{"compound": "CoF6LiPd", "space_group": "P4_2nm", "method": "r2SCAN+U", "nearest neighbours (Pd–F) [Å]": 1.95, "nearest neighbours (Co–F) [Å]": 1.96, "nearest neighbours (Li–F) [Å]": 1.96}
{"compound": "Sc2SSe2", "space_group": "Immm", "system": "-1.5% biaxial strain in the (001) plane", "method": "vdW-DF-cx", "calculated smallest direct gap [eV]": 0.839}
{"compound": "BiCaO6Rh2", "space_group": "R3", "method": "r2SCAN", "field gradient Vzz (Ca) [×10²¹ V/m²]": 3.17, "field gradient's asymmetry (Ca)": 0.00, "quadrupole coupling size (Ca) [MHz]": 3.13, "highest NQR line (Ca) [MHz]": 0.671, "field gradient Vzz (Bi) [×10²¹ V/m²]": 4.89, "field gradient's asymmetry (Bi)": 0.00}
{"compound": "Dy3Pd2Hg3", "space_group": "P-62m", "method": "r2SCAN", "shear modulus [GPa]": 30, "Young's modulus [GPa]": 81}
{"compound": "MoN3Y", "space_group": "Ama2", "system": "600 K", "method": "r2SCAN", "lattice thermal conductivity within one 100 nm grain (a) [W/(m K)]": 3.5, "lattice thermal conductivity within one 100 nm grain (b) [W/(m K)]": 1.6, "lattice thermal conductivity within one 100 nm grain (c) [W/(m K)]": 1.7}
{"compound": "AgGa3La", "space_group": "I-4m2", "method": "r2SCAN", "colour CIELAB (L*)": 80, "colour CIELAB (a*)": -1, "colour CIELAB (b*)": -1, "colour CIELAB (C*)": 2}
{"compound": "CuF6PdSr", "space_group": "C2", "method": "r2SCAN+U", "site moments (Cu) [μB]": 0.82, "site moments (Pd) [μB]": 1.42}
{"compound": "O66.67Te33.33 glass", "system": "missing O atom, average over sites, Fermi level at the valence band maximum, referenced to the O2 molecule", "method": "r2SCAN", "remark": "the same calculation in HSE06 failed its lab check; a learned potential made the glass", "formation energy (charge +2) [eV]": -1.06, "formation energy (charge +1) [eV]": 0.90, "formation energy (charge 0) [eV]": 2.03, "formation energy (charge -1) [eV]": 4.44, "formation energy (charge -2) [eV]": 6.09}
{"compound": "InVTe2O8", "space_group": "P21/c", "method": "r2SCAN+rVV10", "gap slope with pressure [meV/GPa]": -79.3, "calculated gap slope with log volume [eV]": 3.75, "calculated least direct gap slope with log volume [eV]": 3.67, "hydrostatic bulk modulus [GPa]": 47.3}
{"compound": "Ga3IrRh2Zr3", "space_group": "P-62m", "method": "r2SCAN", "reflectance (450 nm) [%]": 52, "reflectance (550 nm) [%]": 54, "reflectance (633 nm) [%]": 49, "reflectance (650 nm) [%]": 48}
{"compound": "LaRh4Y3", "space_group": "R-3m", "method": "r2SCAN", "interband ε2 (0.5 eV)": 79, "interband ε2 (0.75 eV)": 44, "interband ε2 (1 eV)": 30, "interband ε2 (1.25 eV)": 22, "interband ε2 (1.5 eV)": 17, "interband ε2 (2 eV)": 11}
{"compound": "Ta2NbGa2", "space_group": "P4/mbm", "system": "on the lattice of Ta2NbSi2", "method": "MS-PBEl", "density of states within about 0.2 eV of the Fermi level [states/eV per atom]": 0.342}